| Formula | Symmetry | Method | Calculated offset of the lowest direct gap above the band gap from the TASK meta-GGA [eV] |
|---|---|---|---|
| K$_3$TeCl | No. 11 | TASK | 0.00 |